Calculated properties

PET-OMat-S (machine-learned potential) run on Pb2In4AgLiSr2 (Amm2) finished: conventional cell volume = 569.9 Å³, number of atoms in the cell = 20
DFT (r2SCAN) run on Sn2Ni3S2 (I2_13) finished: volume of the unit cell (28 atoms) = 473.2 Å³
WC run on D022 NbAl3 (I4/mmm) finished: unit cell volume = 125.8 Å³, number of formula units Z = 2
DFT (r2SCAN) run on Zr6CN2 (P4_2/mnm) finished: unit cell volume (Z = 2) = 296.5 Å³, volume per atom = 16.47 Å³
DFT (r2SCAN) run on MgPdPt14 (P4/mmm) finished: unit cell volume = 243.5 Å³, number of atoms in the cell = 16
DFT (PBEsol) run on KScTe2 (P-3m1) finished: cell volume (4 atoms) = 126.7 Å³, volume per atom = 31.66 Å³
rev-vdW-DF2 run on FePSe4 (C2/m) finished: unit cell volume (12 atoms) = 239.9 Å³
rigid-ion Morse (force field) run on ZrO2 (Pca21) finished: cell volume = 137.0 Å³, number of formula units Z = 4, volume per atom = 11.41 Å³